[PBEsol] fluorite-type CoSi2: total spin moment = 0.00 μB per formula unit
[r2SCAN] RbAg3Sb2 [C2/m]: magnetic moment = 0.00 μB per formula unit
[PBE] CoSi3BP4 [P1]: net magnetic moment = 0.00 μB/formula unit
[r2SCAN+U] orthorhombic AlCoFrF6 [Imma]: magnetic moment = 0.00 μB per formula unit
[HSE06] orthorhombic HgCu2Ce2 [Cmmm] (remark: the magnetic order is undecided): total magnetic moment = 0.00 μB/formula unit
[r2SCAN+U] Mn7F16 [C2/m]: total magnetic moment per formula unit = 23.0 μB
[r2SCAN] tetragonal Pd2Zr [I4/mmm]: total magnetic moment = 0.00 μB per formula unit
[LDA] tetragonal RhCo2Fe [I-4m2] (remark: another spin order may be lower): total magnetic moment = 3.17 μB per formula unit
[TM] rhombohedral SnCrCs4Br12 [R-3m] (remark: another spin order may be lower): total magnetic moment per formula unit = 2.38 μB
[r2SCAN+rVV10] trigonal GaGeS3 [P-31m]: total magnetic moment = 0.00 μB/formula unit
[WC] TaMoRu2Co2 [Imm2] (remark: another spin order may be lower): total spin moment = 0.78 μB per formula unit
[r2SCAN] Nd5Ge3C [P-31m] (remark: 4f moments left out; the magnetic order is undecided): total magnetization = 0.79 μB per formula unit